Calculations on a hexagonal Cr$_2$AlC(0001)/cubic VRh$_3$(111) junction with r²SCAN+rVV10 yield a work of separation of 5.33 J/m², a shortest distance across of 2.30 Å and a contact potential of -0.564 eV.

Calculations on a cubic TiC(100)/cubic Rb$_2$O(100) junction with r²SCAN+rVV10 (remark: this method failed a lab check: work of separation) yield a work of separation of 0.515 J/m².

With r²SCAN+rVV10, we obtain for an orthorhombic Ru$_5$Si$_3$(010)/tetragonal ZnGa$_2$S$_4$(100) junction (remark: this method failed a lab check: work of separation) a work of separation of 1.35 J/m².

Calculations on a hexagonal La$_{10}$Si$_8$O$_3$(10-10)/rhombohedral NaBiO$_3$(0001) junction with r²SCAN+rVV10 (remark: this method failed a lab check: work of separation) yield a work of separation of 2.67 J/m².

Calculations on Fm-3m ZrN(100) on I4/mcm CuAl2(110), fit 2 with r²SCAN+rVV10 yield a work of separation of 1.87 J/m², a shortest distance across of 2.09 Å and a contact potential of -2.31 eV.

Calculations on a cubic LaB$_6$(111)/rhombohedral Ba$_3$As$_2$O$_8$(0001) junction with r²SCAN+rVV10 (remark: this method failed a lab check: work of separation) yield a work of separation of 0.719 J/m².

With r²SCAN+rVV10, we obtain for an orthorhombic YFeO$_3$(100)/orthorhombic YCrO$_3$(100) junction a work of separation of 3.50 J/m², a shortest distance across of 2.00 Å and an interface dipole of 0.01 eV.

Calculations on I41/amd WB(001) on Fm-3m Au(110), fit 3 with r²SCAN+rVV10 yield a work of separation of 2.61 J/m², a shortest distance across of 2.12 Å and a contact potential of -0.391 eV.

With r²SCAN+rVV10, we obtain for an orthorhombic CaMnO$_3$(010)/cubic SrMnO$_3$(100) junction a work of separation of 2.92 J/m², a shortest distance across of 1.87 Å and an interface dipole of 0.152 eV.

Calculations on Fm-3m Li2S(110) on R-3m SrZrN2(10-14) with r²SCAN+rVV10 yield a work of separation of 0.605 J/m², a shortest distance across of 2.00 Å and an interface dipole of 0.911 eV.

Calculations on P42/mnm SnO2(100) on P2/c MgWO4(010) with r²SCAN+rVV10 yield a work of separation of 0.614 J/m², a shortest distance across of 2.05 Å and an interface dipole of 0.913 eV.

Calculations on a cubic Rb$_2$O(111)/orthorhombic Sb$_2$Se$_3$(100) junction with r²SCAN+rVV10 yield a work of separation of 0.320 J/m², a shortest distance across of 3.41 Å and an interface dipole of -2.61 eV.

Calculations on Fm-3m Mg2Si(110) on R-3m NaScO2(10-14) with r²SCAN+rVV10 yield a work of separation of 0.657 J/m², a shortest distance across of 2.13 Å and an interface dipole of 2.20 eV.

Calculations on Pnma La2TiO5(001) on Fd-3m Ge(110) with r²SCAN+rVV10 yield a work of separation of 1.48 J/m², a shortest distance across of 1.91 Å and an interface dipole of -1.80 eV.

Calculations on a cubic Li(110)/hexagonal ZrNi$_3$(0001) junction with r²SCAN+rVV10 yield a work of separation of 2.18 J/m², a shortest distance across of 2.46 Å and a contact potential of -1.45 eV.

With r²SCAN+rVV10, we obtain for a trigonal Er$_2$O$_2$Se(0001)/hexagonal BeO(11-20) junction a work of separation of 1.60 J/m², a shortest distance across of 1.57 Å and an interface dipole of -0.87 eV.

Calculations on a monoclinic In$_2$Si$_2$O$_7$(010)/trigonal MgCl$_2$(0001) junction with r²SCAN+rVV10 yield a work of separation of 0.315 J/m², a shortest distance across of 2.78 Å and an interface dipole of 0.492 eV.

With r²SCAN+rVV10, we obtain for a monoclinic Nb$_2$Se$_3$(10-1)/cubic CdS(110) junction (remark: this method failed a lab check: work of separation) a work of separation of 0.381 J/m².

Calculations on P2/c InTaO4(110) on F-43m SiC(110) with r²SCAN+rVV10 yield a work of separation of 2.44 J/m², a shortest distance across of 1.68 Å and an interface dipole of -0.792 eV.

Calculations on the Pd(111)–In$_2$O$_3$(01−12) (corundum structure) interface with r²SCAN+rVV10 (remark: this method failed a lab check: a work of adhesion's change between two substrates) yield a work of separation of 1.88 J/m², a work of adhesion (at most twice the metal's surface energy) of 1.88 J/m² and a contact angle of 90 degrees.

Calculations on a monoclinic MoTe$_2$(001)/cubic Ca(110) junction with r²SCAN+rVV10 yield a work of separation of 1.21 J/m², a shortest distance across of 2.99 Å and a contact potential of 1.72 eV.

With r²SCAN+rVV10, we obtain for a tetragonal Sn(100)/tetragonal GeO$_2$(110) junction (remark: this method failed a lab check: work of separation) a work of separation of 1.03 J/m².

Calculations on Cmcm HfSi2(010) on Pnma SrY2O4(001) with r²SCAN+rVV10 (remark: this method failed a lab check: work of separation) yield a work of separation of 1.50 J/m².

Calculations on Fm-3m Pt(100) on P42/mnm IrO2(110) with r²SCAN+rVV10 yield a work of separation of 2.40 J/m², a shortest distance across of 1.98 Å and a contact potential of -0.226 eV.

Calculations on a hexagonal Nb$_3$Te$_4$(11-20)/trigonal InSiTe$_3$(0001) junction with r²SCAN+rVV10 (remark: this method failed a lab check: work of separation) yield a work of separation of 0.232 J/m².

With r²SCAN+rVV10, we obtain for a tetragonal BaMoO$_4$(001)/orthorhombic Bi$_2$TeO$_6$(010) junction a work of separation of 0.921 J/m², a shortest distance across of 2.41 Å and an interface dipole of -1.25 eV.

With r²SCAN+rVV10, we obtain for a cubic YNiBi(100)/cubic SrTe(100) junction a work of separation of 1.31 J/m², a shortest distance across of 2.79 Å and an interface dipole of 1.14 eV.

With r²SCAN+rVV10, we obtain for a monoclinic La$_2$SiO$_5$(100)/orthorhombic RuP$_2$(010) junction a work of separation of 0.873 J/m², a shortest distance across of 1.65 Å and an interface dipole of -2.92 eV.

With r²SCAN+rVV10, we obtain for a monoclinic TiS$_3$(001)/tetragonal CaO$_2$(001) junction a work of separation of 0.39 J/m², a shortest distance across of 3.19 Å and an interface dipole of 0.11 eV.

Calculations on a tetragonal CoSn$_2$(100)/rhombohedral SbI$_3$(0001) junction with r²SCAN+rVV10 (remark: this method failed a lab check: work of separation) yield a work of separation of 0.26 J/m².

Calculations on an orthorhombic Ag$_2$SO$_4$(011)/cubic ZnCr$_2$O$_4$(110) junction with r²SCAN+rVV10 yield a work of separation of 1.56 J/m², a shortest distance across of 2.03 Å and an interface dipole of -0.61 eV.

Calculations on a cubic LiTl(110)/trigonal Hf$_2$N$_2$S(01-11) junction with r²SCAN+rVV10 (remark: this method failed a lab check: work of separation) yield a work of separation of 0.87 J/m².